PET-OMat-S (machine-learned potential) run on In3Ag7 (space group #12) finished: unit cell volume = 387.6 Å³, number of atoms in the cell = 20
PBEsol run on GaIn3P4 (space group #215) finished: volume of the conventional unit cell (8 atoms) = 192.1 Å³, volume per atom = 24.01 Å³